DFT results

Calculations on orthorhombic Ba16Ag16Sb15P (No. 38) (no spin) with HSEsol yield a calculated bandgap energy of 0.45 eV.
With HSE06+SOC, we obtain for HfS2 (P63/mmc) an undoped Seebeck coefficient at 900 K in the density-of-states scattering model of -368 uV/K.